With r2SCAN+rVV10, we obtain for C14H10CdN12S2 in P21/c a DOS effective mass m*_DOS (holes) of 7.6 m0, a VB effective density of states at 300 K of 5.3e+20 cm⁻³ and a VB1–VB2 splitting of 0.00 eV.

Calculations on 57SiO2·43MgO glass with r2SCAN+rVV10 (remark: a learned potential made the glass; this method failed its lab check; its conductivities tend to be low) yield an AF thermal conductivity at 100 K of 0.496 W m-1 K-1, an AF thermal conductivity at 150 K of 0.715 W m-1 K-1, an AF thermal conductivity at 200 K of 0.865 W m-1 K-1, an AF thermal conductivity at 250 K of 0.969 W m-1 K-1, an AF thermal conductivity at 400 K of 1.14 W m-1 K-1 and an AF thermal conductivity at 500 K of 1.20 W m-1 K-1.

With PET-OMat-S (machine-learned potential), we obtain for tetragonal ZnSb2 in I4122 (on the lattice of CdSb2) a wavenumber of the lowest-lying optical phonon at the Brillouin zone centre (negative if imaginary) of 39.16 cm-1.

With r2SCAN, we obtain for tetragonal Cs2SeF2Cl4 in I4/mmm (+1.5% uniaxial strain along [110]) an atomic volume of 29.3 Å³ per atom.

With r2SCAN, we obtain for the (101) surface of θ-Al2Cu in I4/mcm (9.4 Å film) a workfunction of 4.63 eV.

With dielectric-dependent PBE0, we obtain for amorphous Hf0.8Ti0.2O2/GaN (remark: a learned potential made the glass) a theoretical insulator bandgap Eg of 5.59 eV.

With r2SCAN+rVV10, we obtain for monoclinic C6H7N3O in C2/c a formation enthalpy of -0.09 eV per atom.

With r2SCAN, we obtain for orthorhombic Zn5Pt2Y in Immm a modulus of rigidity of 28.7 GPa, an E-modulus of 78.7 GPa, a Poisson ratio of 0.37, a density of 9.76 g/cm³, a bulk modulus B of 98.9 GPa and a universal elastic anisotropy (AU) of 1.0.

With optB86b-vdW, we obtain for rhombohedral Sn2VS3Se3 in R3 (+1.2% biaxial strain in the (0001) plane) a density of states N(E) averaged over approximately EF ± 0.2 eV of 0.299 states/eV per atom.

With r2SCAN, we obtain for cubic AlCuAuZr in F-43m (remark: without LO-TO splitting) a highest phonon wavenumber at q = 0 (without LO–TO splitting) of 227 cm-1.

With HSE06, we obtain for the monoclinic Bi6MgO16S2 (001) surface in C2 (terminated by a half-occupied layer of O, with O beneath, from the bulk band edges) a surface ionisation energy of 7.61 eV.

With r2SCAN, we obtain for tetragonal Ti3Ba4O10 in I4/mmm an electron DOS mass mde of 1.7 m0, an effective density of states in the conduction band at 300 K of 5.7e+19 cm⁻³, a gap to the next-higher conduction band of 0.01 eV, a mh* of 2.6 m0, a DOS effective mass m*_DOS (holes) of 3.6 m0 and a VB effective density of states at 300 K of 1.7e+20 cm⁻³.

Calculations on orthorhombic FeMg3O4 in Cmmm with N12-SX (remark: not the ground state) yield a net spin moment of 0.00 μB/atom.

Calculations on D023 HfAl3 in I4/mmm with r2SCAN with spin–orbit coupling (remark: The undoped crystal's own electrons and holes change the coefficient by 10 μV/K or more up to 10²¹ per cm³ at 300 K, up to 10²¹ at 600 K and up to 10²¹ at 900 K, and the second set's often at heavier doping and lower temperature too. Those values, of which some even have their sign reversed, hang on the overlap, and on giving electrons and holes the same relaxation time) yield an intrinsic electrical conductivity in the a direction divided by the relaxation time at 300 K of 510 ×10¹⁸ per Ω m s, an intrinsic electrical conductivity in the a direction divided by the relaxation time at 600 K of 510 ×10¹⁸ per Ω m s, an intrinsic electrical conductivity in the a direction divided by the relaxation time at 900 K of 510 ×10¹⁸ per Ω m s, an intrinsic c-axis conductivity normalised by the relaxation time τ at 300 K of 270 ×10¹⁸ per Ω m s, an intrinsic c-axis conductivity normalised by the relaxation time τ at 600 K of 270 ×10¹⁸ per Ω m s and an intrinsic c-axis conductivity normalised by the relaxation time τ at 900 K of 270 ×10¹⁸ per Ω m s.

Calculations on monoclinic Sn2S3Te in Pm (on the lattice of W2S3Te) with rVV10 yield a wavenumber of the lowest-lying optical phonon at the Brillouin zone centre (negative if imaginary) of 58.13 cm-1.

Calculations on the InSe(0001) (P63/mmc)/proustite Ag3AsS3(11-20) heterojunction with r2SCAN+rVV10 with HSE06 band edges yield a ΔEv (InSe relative to Ag3AsS3) of -0.856 eV and a ΔEc (InSe relative to Ag3AsS3) of -1.51 eV.

With r2SCAN, we obtain for monoclinic Au2Rb6O in P21/c a spin contribution to the total magnetic moment with SOC of 0.48 μB per formula unit.

With r2SCAN+rVV10, we obtain for triclinic C7H8N2OS2 in P-1 a principal component of the electric field gradient at the oxygen site of 13.7 ×10²¹ V/m², an EFG asymmetry parameter η at the O site of 0.07, a modulus of the oxygen nuclear quadrupole coupling e²Qq/h of 8.50 MHz and an O NQR frequency ν_NQR (highest line) of 2.55 MHz.

With r2SCAN, we obtain for hexagonal SnFeMg14 in P-6m2 an electron population outside the atomic regions per formula unit of 1.48.

Calculations on Rh3CuGa4 in I4/mmm with r2SCAN yield a partial DOS of Rh 4d states at EF per eV and Rh atom of 0.40, a partial DOS of Cu 3d states at EF per eV and Cu atom of 0.11, a partial DOS of Ga 4s states at EF per eV and Ga atom of 0.035 and a partial DOS of Ga 4p states at EF per eV and Ga atom of 0.16.

With r2SCAN, we obtain for CaCuZnGe2 in I-4m2 a (ρλ)_max (worst transport axis) of 24.2 ×10⁻¹⁶ Ω m².

With HSE06 with spin–orbit coupling, we obtain for electrons in wolframite-type MgMoO4 in P2/c a thermopower at 900 K for a doping level of 1e+18 cm⁻³ of -753 μV/K, a thermopower at 900 K for a doping level of 1e+19 cm⁻³ of -554 μV/K, a thermopower at 900 K for a doping level of 1e+20 cm⁻³ of -358 μV/K and a thermopower at 900 K for a doping level of 1e+21 cm⁻³ of -178 μV/K.

Calculations on the monoclinic Zr4PSe5 (100) surface in C2/m (terminated by 2 Se, with Zr beneath) with r2SCAN yield a workfunction of 4.63 eV.

Calculations on orthorhombic ZnCoSc2 in Cmcm with r2SCAN yield an unscreened intraband plasma energy of 4.02 eV, a smallest principal Drude plasma energy ħω_p of 3.66 eV, an energy of the lowest plasmon mode of 13.68 eV, a solar absorptance αs (opaque) of 48 %, a light transmittance τv of a 10 nm layer of 29 % and a width of the energy range where the principal components of Re ε differ in sign of 0.00 eV.

With r2SCAN, we obtain for BaAg2SiSe3S in Cm (remark: signs depend on the cell's orientation) a second harmonic generation (SHG) coefficient d13 of -10.8 pm/V, a second harmonic generation (SHG) coefficient d12 of 6.15 pm/V, a second harmonic generation (SHG) coefficient d33 of 1.49 pm/V, a second harmonic generation (SHG) coefficient d11 of -1.37 pm/V, a second harmonic generation (SHG) coefficient d32 of 1.24 pm/V and a second harmonic generation (SHG) coefficient d31 of -0.29 pm/V.

With r2SCAN, we obtain for Ba2SnGe in Amm2 a L* value of 70, a CIE 1976 a* coordinate of 2, a b* coordinate in CIELAB colour space of -5 and a CIE 1976 a,b chroma of 6.

With r2SCAN, we obtain for non-crystalline Ni58Zr35Si7 (remark: a learned potential made the glass; this method failed its lab check) a total thermal conductivity at 300 K of 4.85 W m-1 K-1, a thermal conductivity due to electrons at 300 K of 4.18 W m-1 K-1 and a phonon thermal conductivity at 300 K of 0.67 W m-1 K-1.

Calculations on tetragonal Au2Nb in I4/mmm with optB88-vdW (remark: without LO-TO splitting) yield a highest phonon wavenumber at q = 0 (without LO–TO splitting) of 185 cm-1.

Calculations on hexagonal Al2Pd4ZrHf in P-6m2 with r2SCAN yield a Hf 5d orbital occupancy per atom of 2.7, a centroid of the occupied Hf 5d PDOS (EF = 0) of -2.61 eV, a Zr 4d orbital occupancy per atom of 2.8, a centroid of the occupied Zr 4d PDOS (EF = 0) of -2.38 eV, a Pd 4d orbital occupancy per atom of 9.2 and a centroid of the occupied Pd 4d PDOS (EF = 0) of -3.86 eV.

Calculations on tetragonal AlGa2 in P4/mmm with PBEsol yield a wavenumber of the lowest-lying optical phonon at the Brillouin zone centre (negative if imaginary) of 53.65 cm-1.

Calculations on orthorhombic AlBa3Sb3 in Cmce with r2SCAN+rVV10 yield a formation enthalpy of -1.14 eV per atom.

With optB88-vdW, we obtain for orthorhombic Ti4C3Si in Pmm2 a density of states N(E) averaged over approximately EF ± 0.2 eV of 0.469 states/eV per atom.